Calculated properties

* ordered Hf0.5Zr0.5Sb0.5P0.5 (P6_3mc), (0001) surface, outermost layer Zr, subsurface P and, on the other side, outermost layer Sb, subsurface Hf: r2SCAN surface energy γ̄ (mean of top and bottom surfaces) 2.03 J/m², mean tensile surface stress averaged over in-plane directions 3.6 N/m
* CuMg2InS4 (I-42m), (110) surface, outermost layer CuInS2, subsurface S and, on the other side, outermost layer S, subsurface 2 Mg: r2SCAN surface energy γ̄ (mean of top and bottom surfaces) 0.60 J/m², energy of filled surface states above the top of the valence band 0.11 eV, mean tensile surface stress averaged over in-plane directions 0.0 N/m